Simulation summary

GeSeS [#14] by DFT (r2SCAN) -> magnetic moment 0.00 μB/formula unit